Simulation summary

Formula & Symmetry & Theory & Result \\
\hline
Sr3YFe2O8 & No. 8 & r2SCAN+U & energy above the hull (EAH) 42 meV atom⁻¹; ρ 5.35 g/cm^3 \\
Li3TaS4 & No. 215 & r2SCAN+rVV10 & energy above the hull (EAH) 101 meV atom⁻¹; cohesive energy of the solid 4.48 eV/atom; ρ 2.54 g/cm^3; spin-orbit-corrected formation energy per atom -1.290 eV/atom \\